When Cd3ZnO4 (space group Pm) is calculated with r2SCAN, the volume of the unit cell is 120.3 Å³ and the number of formula units Z is 1.